First-principles data

| Crystal | Space group | Theory | Magnetization M [Bohr magnetons per atom] |
|---|---|---|---|
| K3O6Sr2U | C2/m, No. 12 | r2SCAN+U | 0.08 |
| Ti2TcO6 | Pnnm | HSE06 | 0.00 |
| YU3P4 | Cmmm | r2SCAN | 1.00 |
| Ba3FeF9 | Pnma | r2SCAN+U | 0.38 |